Calculated properties

Within r2SCAN+rVV10, the (001) surface of Zn2SnSiAs4 (I-42m) (remark: may be polar) is found to have a surface energy of 1.40 J/m².
Within r2SCAN+rVV10, the (110) surface of La3AlTe6 (Cmc21) is found to have a surface energy of 0.51 J/m².
The (010) surface of C12H8N4S4Zn (C2/c) (ending in 2 S (out of C2H2S2) over 2 C (out of C2H2), 2 N (out of ZnN2), 2 S, Zn (out of ZnN2), 2 H, 2 H (out of C2H2), 2 C, 2 C, 2 N, 2 C, C2H2 (out of C2H2S2) and 2 H) was studied in r2SCAN+rVV10, where its surface energy equals 0.17 J/m².
The (013) surface plane of SnCuZr (Pnma) was studied in DFT (r2SCAN), where its surface energy equals 1.52 J/m².
The (110) surface plane of Ta2O9Te2 (P21/c) was studied in DFT (r2SCAN) (remark: may be polar), where its surface energy equals 0.97 J/m².
Within DFT (r2SCAN), the (010) surface plane of RuNdCa2O6 (Pc) is found to have a surface energy of 1.19 J/m².
Within DFT (r2SCAN), the (010) surface plane of Rh3Ho2Si5 (Ibam) is found to have a surface energy of 1.57 J/m².
The (110) surface plane of AuRuLa4 (C2/c) (13.9 Å thick) was studied in vdW-DF2 (remark: doubtful: it includes the strain energy of another functional's geometry), where its surface energy equals 0.71 J/m².